At the r2SCAN level, Sr2Y3Sn4 [P21/c] shows an electronic density of states at the Fermi level N(E_F) of 0.24 per eV per atom. According to r2SCAN, monoclinic La₃Au₂Sn₂ intermetallic [C2/m, monoclinic] has a tin 5s occupation number per atom of 1.4, an occupied Sn 5s band center relative to the Fermi level of -7.25 eV, a tin 5p occupation number per atom of 2.9 and an occupied Sn 5p band center relative to the Fermi level of -1.93 eV. According to r2SCAN+rVV10, tetragonal Li₃Sr₂HgSb₄ (lithium strontium mercury antimonide) [P4̄m2, tetragonal] has an imaginary part of the dielectric constant due to interband transitions at 0.5 eV of 9.9, an imaginary part of the dielectric constant due to interband transitions at 0.75 eV of 3.2, an imaginary part of the dielectric constant due to interband transitions at 1 eV of 3.6, an imaginary part of the dielectric constant due to interband transitions at 1.25 eV of 4.2, an imaginary part of the dielectric constant due to interband transitions at 1.5 eV of 4.5 and an imaginary part of the dielectric constant due to interband transitions at 2 eV of 7.0. According to the study of adsorption in HSE06 (starting from r2SCAN's structures), the (10-10) surface of Cs2PtC2 [P-3m1] has a HSE06 adsorption energy of H of 0.50 eV. At the r2SCAN+rVV10 with HSE06 band edges level, PbTiO₃ (100) (P4mm)/CaF₂ (110) (Fm3̄m) shows a valence band lineup (PbTiO₃ measured from CaF₂) of 3.65 eV and a conduction band lineup (PbTiO₃ measured from CaF₂) of -2.98 eV. According to r2SCAN, Hf10Si7 [P-31m] has an unscreened free-electron (Drude) plasma energy of 2.69 eV, a minimum Drude plasma frequency over polarization directions of 2.00 eV, a lowest plasmon energy ħω_pl of 18.45 eV, a solar absorptance of an opaque sample of 47 %, a luminous transmittance T_lum for a 10 nm thin film of 28 % and a hyperbolic bandwidth of 0.00 eV. According to LDA, Ta5MoSi2 [P-4m2] has a near-Fermi-level density of states (DOS, window half-width ≈ 0.2 eV) of 0.872 states/eV per atom. At the PBEsol level, tetragonal CrRh₈ intermetallic [I4/mmm, tetragonal] shows a mean atomic volume of 13.3 Å³ per atom. According to r2SCAN, cubic YMgRhCu intermetallic [F4̄3m, cubic] has a Mg–Cu nearest-neighbor distance of 2.86 Å, a Mg–Rh nearest-neighbor distance of 2.86 Å and an Y–Rh nearest-neighbor distance of 2.86 Å. At the r2SCAN level, orthorhombic Mn₅Co₆Al intermetallic [Cmmm, orthorhombic] shows an aluminum site moment of -0.12 Bohr magnetons. At the r2SCAN + SOC level, conduction-band electrons in trigonal ordered Ge₀.₇₅Si₀.₂₅O₂ [P3₂21, trigonal] shows a peak thermoelectric power factor per relaxation time at room temperature of 2.8 ×10¹⁰ W/(m K² s), a peak thermoelectric power factor per relaxation time at 600 K of 7.7 ×10¹⁰ W/(m K² s) and a peak thermoelectric power factor per relaxation time at 900 K of 14 ×10¹⁰ W/(m K² s). According to r2SCAN+U, triclinic Sr₃LaBiCu₂HgO₁₀ [P1, triclinic] has a calculated SOC-corrected band gap of 0.00 eV. At the BEEF-vdW level, trigonal HfPtS₂Se₂ [P3̄m1, trigonal] shows a softest optical mode frequency at q = 0 (negative if unstable) of 12.25 cm⁻¹. At the r2SCAN+rVV10 level, amorphous Ge26Sb13As5Se56 (remark: a learned potential made the glass) shows a constant-volume specific heat (harmonic approximation, 500 K) of 0.296 J g⁻¹ K⁻¹ and a constant-volume specific heat (harmonic approximation, 600 K) of 0.298 J g⁻¹ K⁻¹. At the r2SCAN level, monoclinic Hf₄Cr₂In₅ intermetallic [P2/m, monoclinic] shows a Curie–Weiss temperature of 621 K. According to GFN1-xTB (tight binding), monoclinic TiSnPt₂S₈ (titanium tin platinum sulfide) [C2/m, monoclinic] (uniaxial strain ∥ [001]: +1.6%, transverse dimensions constant) has a m_h* (harmonic average over directions) of 0.944 m₀, a strain energy per atom of 0.916 meV/atom and a uniaxial stress σ (positive in tension) of 0.985 GPa. According to PBEsol, the (11-20) surface of FrLuSe2 [R-3m] (10.3 Å film) has a surface electron affinity of 2.33 eV. According to r2SCAN, trigonal Zr₁₀GaSb₆ (zirconium gallium antimonide) [P3̄1m, trigonal] has a Zr 4d PDOS at E_F (states/eV/Zr atom) of 0.72, a Ga 4s PDOS at E_F (states/eV/Ga atom) of 0.008, a Ga 4p PDOS at E_F (states/eV/Ga atom) of 0.076, a Sb 5s PDOS at E_F (states/eV/Sb atom) of 0.008 and a Sb 5p PDOS at E_F (states/eV/Sb atom) of 0.076. According to r2SCAN, trigonal BaCaPd₂Ga₂ intermetallic [P3̄m1, trigonal] has a mean Bader atomic volume of barium of 28.7 Å3, a mean Bader atomic volume of calcium of 13.2 Å3, a mean Bader atomic volume of palladium of 28.2 Å3 and a mean Bader atomic volume of gallium of 22.2 Å3. At the r2SCAN level, MgMnVS4 [Imm2] shows an electronic density of states at the Fermi level N(E_F) of 0.37 per eV per atom. According to r2SCAN+DMFT at 600 K with a fixed double counting, tetragonal Ti₂VRu₆Ge₃ (titanium vanadium ruthenium germanide) [I4/mmm, tetragonal] (double counting: fixed, bands: r2scan, kelvin: 600) has a minimum of the magnetic-ion character at the VBM and at the CBM (DMFT, 0 if gapless or if the gap is set by a wide band) of 0.00 %. According to r2SCAN, the (100) face of monoclinic Tc₂P₃ (technetium phosphide) [C2/m, monoclinic] (thickness t = 20.4 Å) has a work function Φ of 5.23 eV. At the HSE06 level, a missing N atom in baddeleyite-type NbON shows a (3+/+) CTL above the VBM of 1.49 eV and a (3+/+) CTL below the CBM of 1.28 eV. At the r2SCAN level, TaPd2Au2 [C2/m] shows a Ta 5d PDOS at E_F (states/eV/Ta atom) of 0.73, a Pd 4d PDOS at E_F (states/eV/Pd atom) of 0.17 and an Au 5d PDOS at E_F (states/eV/Au atom) of 0.071.